First-principles data

We ran RPBE on the cubic Al2CoLi (1 1 0) surface in #225 and found that its adsorption energy of H by RPBE is -0.35 eV.